DFT results

rhombohedral Y2Ni2Se (space group R-3m), (0001) surface
functional: r²SCAN
work function φ: 4.7 eV

HoPtAu (space group P-62m), (10-10) surface
functional: r²SCAN
work function φ: 3.3 eV

orthorhombic KBa4O5 (space group Immm), (010) surface
functional: r2SCAN+rVV10
work function φ: 3.5 eV

Ir2Pt, film, in (010) orientation,, thickness ≈ 12 Å, Co substituted for the outermost Ir
functional: TM
work function φ: 5.0 eV

tetragonal CrFe2Rh (space group I4/mmm), (001) surface, 2 Fe termination above CrRh
functional: r²SCAN
work function φ: 4.3 eV

Nb7S8 (space group P3m1), (10-10) surface, ending in 2 S over Nb
functional: r²SCAN
work function φ: 4.7 eV

ReSeTe (space group F-43m), (001) surface, 15.3 Å film
functional: r²SCAN
work function φ: 4.7 eV

MgBeSn2P4 (space group I-4), (101) surface, ending in half a plane of Mg over P
functional: r²SCAN
work function φ: 4.7 eV

tetragonal La2PdGa10 (space group I4/mmm), (101) surface, La termination above Ga
functional: r²SCAN
work function φ: 3.4 eV

orthorhombic Hf4CN (space group Cmmm), (010) surface, d_slab = 3.8 Å
functional: GGA-PBEsol
work function φ: 3.8 eV

tetragonal TiNbIr2 (space group P4/mmm), (100) surface, TiNb termination above 2 Ir
functional: r²SCAN
work function φ: 3.8 eV

monoclinic CoRh2Se4 (space group C2/m), (001) surface, a half-occupied layer of Rh termination above Se
functional: r²SCAN
work function φ: 5.2 eV

orthorhombic Hf5ZnSnSb2 (space group Cmcm), (100) surface
functional: r²SCAN
work function φ: 4.2 eV

cubic C12A7 electride (Ca6Al7O16) (space group I-43d), (211) surface, O termination above O and Ca
functional: r²SCAN
work function φ: 3.3 eV
observed: Ca6Al7O16 (C12A7 electride, I-43d): work function = 2.4 eV

half-Heusler LiAuSb, (311) surface, a half-occupied layer of Sb termination above Li
functional: r²SCAN
work function φ: 4.1 eV

monoclinic CrPd3Au (space group C2/c), (001) surface, d_slab = 9.0 Å
functional: r²SCAN
remark: not the ground state
work function φ: 4.9 eV

Heusler Ni2MnSn, (111) surface, Ni termination above Sn
functional: r²SCAN
work function φ: 4.3 eV

cubic VTc2Ge (space group Fm-3m), (221) surface
functional: r2SCAN+rVV10
work function φ: 4.3 eV

trigonal La6RhCo2 (space group P-31m), (11-20) surface, d_slab = 13.9 Å
functional: r2SCAN+rVV10
work function φ: 2.7 eV

orthorhombic Y3Pt2Ga9 (space group Immm), (130) surface
functional: r²SCAN
work function φ: 4.1 eV

La2NiCuO6, (11-20) film, about 11 Å thick
functional: r²SCAN
work function φ: 5.8 eV

Fe2Ir5Ni2 (space group C2/m), (110) surface, 10.6 Å film
functional: HISS
remark: not the ground state
work function φ: 4.6 eV

tetragonal Ta5GaSn2 (space group I4/mcm), (112) surface
functional: r²SCAN
work function φ: 4.0 eV

hexagonal ZrAuGa (space group P-6m2), (10-11) surface, Au termination above Zr
functional: r²SCAN
work function φ: 4.2 eV